First-principles data

Within MACE-MPA-0 (machine-learned potential), Sr2RuPbO6 [P4/mmm] is found to have a cell volume of 142.5 Å³ and a number of formula units Z of 1.

Within PBEsol+SOC, Na2ThP2 [P-3m1] is found to have a volume of the conventional unit cell of 120.0 Å³, a number of atoms in the cell of 5 and a volume per atom of 23.99 Å³.